{"compound": "TaNiPtZn", "space_group": "F-43m", "method": "r2SCAN", "cell volume [Å³]": 230.1, "number of atoms in the cell": 16}
{"compound": "MgTeO3", "space_group": "No. 1", "method": "r²SCAN+rVV10", "conventional cell volume [Å³]": 151.6, "number of formula units Z": 2}
{"compound": "CdO", "space_group": "Fm-3m", "method": "vdW-DF3-opt2", "volume of the conventional unit cell (8 atoms) [Å³]": 105.0, "volume per atom [Å³]": 13.12}
{"compound": "zinc blende GaN", "method": "r²SCAN+D3(BJ)", "conventional cell volume (Z = 4) [Å³]": 92.88}